Task: estimate the HSE06 result for SnSbTeSe₂ in P2₁/m, #11.
Answer: calculated electronic band gap 0.0 eV